Computed values

According to r²SCAN, ScNbPt2Sn2 in Pmn2_1, orthorhombic has a bulk modulus divided by modulus of rigidity of 2.18, a speed of longitudinal sound waves of 4.77 km/s, a transverse sound velocity of 2.55 km/s, a Debye sound velocity v_D of 2.85 km/s, a θ_Debye of 308 K and a minimum lattice thermal conductivity of 0.73 W/m-K.

At the r²SCAN level, AgRuF6 in P-31c shows a bulk modulus divided by modulus of rigidity of 2.51, a speed of longitudinal sound waves of 2.35 km/s, a transverse sound velocity of 1.20 km/s, a Debye sound velocity v_D of 1.35 km/s, a θ_Debye of 164 K and a minimum lattice thermal conductivity of 0.44 W/m-K.

At the r²SCAN level, Ba2MgIn4Al3 in P-4m2 (remark: metallic, and in good metals electrons carry most of the heat) shows a bulk modulus divided by modulus of rigidity of 1.47, a speed of longitudinal sound waves of 4.10 km/s, a transverse sound velocity of 2.45 km/s, a Debye sound velocity v_D of 2.71 km/s, a θ_Debye of 269 K and a minimum lattice thermal conductivity of 0.55 W/m-K.

At the r²SCAN level, Pd5Cu2Ag in I4/mmm, tetragonal (remark: metallic, and in good metals electrons carry most of the heat) shows a bulk modulus divided by modulus of rigidity of 3.14, a speed of longitudinal sound waves of 4.65 km/s, a transverse sound velocity of 2.20 km/s, a Debye sound velocity v_D of 2.47 km/s, a θ_Debye of 303 K and a minimum lattice thermal conductivity of 0.85 W/m-K.

At the r²SCAN level, YHf2Zn9 in R-3m (remark: metallic, and in good metals electrons carry most of the heat) shows a bulk modulus divided by modulus of rigidity of 1.75, a speed of longitudinal sound waves of 4.63 km/s, a transverse sound velocity of 2.63 km/s, a Debye sound velocity v_D of 2.93 km/s, a θ_Debye of 344 K and a minimum lattice thermal conductivity of 0.86 W/m-K.

At the r²SCAN+U level, ZnCoO3 in C2/c, monoclinic shows a bulk modulus divided by modulus of rigidity of 3.08, a speed of longitudinal sound waves of 6.64 km/s, a transverse sound velocity of 3.16 km/s, a Debye sound velocity v_D of 3.55 km/s, a θ_Debye of 491 K and a minimum lattice thermal conductivity of 1.6 W/m-K.

At the r²SCAN+rVV10 level, CrPSe4 in C2/m shows a bulk modulus divided by modulus of rigidity of 1.58, a speed of longitudinal sound waves of 3.43 km/s, a transverse sound velocity of 2.01 km/s, a Debye sound velocity v_D of 2.23 km/s, a θ_Debye of 232 K and a minimum lattice thermal conductivity of 0.51 W/m-K.

At the r²SCAN level, Er2Cr2C3 in C2/m, monoclinic (remark: metallic, and in good metals electrons carry most of the heat) shows a bulk modulus divided by modulus of rigidity of 1.95, a speed of longitudinal sound waves of 5.63 km/s, a transverse sound velocity of 3.10 km/s, a Debye sound velocity v_D of 3.46 km/s, a θ_Debye of 437 K and a minimum lattice thermal conductivity of 1.2 W/m-K.

At the r²SCAN level, Pt6ZnBi in P4/mmm, tetragonal (remark: metallic, and in good metals electrons carry most of the heat) shows a bulk modulus divided by modulus of rigidity of 3.67, a speed of longitudinal sound waves of 3.89 km/s, a transverse sound velocity of 1.74 km/s, a Debye sound velocity v_D of 1.96 km/s, a θ_Debye of 231 K and a minimum lattice thermal conductivity of 0.64 W/m-K.

According to r²SCAN, AgAuSe in Cmcm, orthorhombic has a bulk modulus divided by modulus of rigidity of 3.26, a speed of longitudinal sound waves of 2.35 km/s, a transverse sound velocity of 1.09 km/s, a Debye sound velocity v_D of 1.23 km/s, a θ_Debye of 128 K and a minimum lattice thermal conductivity of 0.30 W/m-K.

At the r²SCAN level, HfCo5 in F-43m, cubic (remark: metallic, and in good metals electrons carry most of the heat) shows a bulk modulus divided by modulus of rigidity of 2.61, a speed of longitudinal sound waves of 5.09 km/s, a transverse sound velocity of 2.56 km/s, a Debye sound velocity v_D of 2.88 km/s, a θ_Debye of 369 K and a minimum lattice thermal conductivity of 1.1 W/m-K.

According to r²SCAN, Y3Pd2Ga3Ge in P-62m, hexagonal (remark: metallic, and in good metals electrons carry most of the heat) has a bulk modulus divided by modulus of rigidity of 2.02, a speed of longitudinal sound waves of 4.69 km/s, a transverse sound velocity of 2.56 km/s, a Debye sound velocity v_D of 2.86 km/s, a θ_Debye of 313 K and a minimum lattice thermal conductivity of 0.74 W/m-K.

At the r²SCAN+U level, Ba2LaFe3O9 in P-3m1, trigonal shows a bulk modulus divided by modulus of rigidity of 1.76, a speed of longitudinal sound waves of 6.61 km/s, a transverse sound velocity of 3.76 km/s, a Debye sound velocity v_D of 4.18 km/s, a θ_Debye of 540 K and a minimum lattice thermal conductivity of 1.5 W/m-K.

According to r²SCAN, Zr3AuZn2 in P4/mmm, tetragonal (remark: metallic, and in good metals electrons carry most of the heat) has a bulk modulus divided by modulus of rigidity of 3.72, a speed of longitudinal sound waves of 4.34 km/s, a transverse sound velocity of 1.93 km/s, a Debye sound velocity v_D of 2.18 km/s, a θ_Debye of 244 K and a minimum lattice thermal conductivity of 0.64 W/m-K.

At the r²SCAN level, Nb4AuSnC2 in P-6m2 (remark: metallic, and in good metals electrons carry most of the heat) shows a bulk modulus divided by modulus of rigidity of 2.18, a speed of longitudinal sound waves of 5.65 km/s, a transverse sound velocity of 3.02 km/s, a Debye sound velocity v_D of 3.37 km/s, a θ_Debye of 403 K and a minimum lattice thermal conductivity of 1.0 W/m-K.

At the r²SCAN level, V2Rh5Pt5 in C2/m, monoclinic (remark: metallic, and in good metals electrons carry most of the heat) shows a bulk modulus divided by modulus of rigidity of 2.00, a speed of longitudinal sound waves of 5.42 km/s, a transverse sound velocity of 2.97 km/s, a Debye sound velocity v_D of 3.31 km/s, a θ_Debye of 407 K and a minimum lattice thermal conductivity of 1.1 W/m-K.